At the HSE06 level, TaNb2WC4 [R-3m] (R-3m order with 40% unlike pairs) (remark: doubtful: it includes the strain energy of another functional's geometry) shows an energy relative to the R3m ordering with 20% unlike pairs of -2.381 meV atom⁻¹.